Calculations on Al2B2AsP3 (space group Pm, #6) with AM05 yield a unit cell volume (8 atoms) of 129.2 Å³.
With r2SCAN+rVV10, we obtain for CsBi3S5 (space group Pnma) a unit cell volume of 1039 Å³, a number of atoms in the cell of 36 and a volume per atom of 28.86 Å³.
With rev-vdW-DF2, we obtain for WV3S4Se2Te2 (space group P3m1, #156) a unit cell volume of 473.2 Å³ and a number of formula units Z of 2.
Calculations on SmScGe (space group I4/mmm, #139) with r²SCAN yield a unit cell volume of 289.4 Å³ and a number of formula units Z of 4.
Calculations on CoCu3 (space group Cmmm, #65) with SevenNet-0 (machine-learned potential) yield a unit cell volume of 93.19 Å³ and a number of formula units Z of 2.
Calculations on Mg6Pd5Sn (space group Immm, #71) with r²SCAN yield a unit cell volume (24 atoms) of 401.0 Å³ and a volume per atom of 16.71 Å³.
Calculations on K2AgCuO4 (space group Amm2, #38) with r2SCAN+rVV10 yield a unit cell volume (16 atoms) of 279.2 Å³.
Calculations on sanmartinite (ZnWO4) with HSE yield a unit cell volume (Z = 2) of 132.6 Å³ and a volume per atom of 11.05 Å³.